Computed values

Rb2AcReN4 (space group Pmn21)
functional: r²SCAN
volume of the conventional unit cell: 350.4 Å³
number of atoms in the cell: 16

F₁₇La₅Sr (space group Cm, no. 8)
functional: r²SCAN
unit cell volume (46 atoms): 657.3 Å³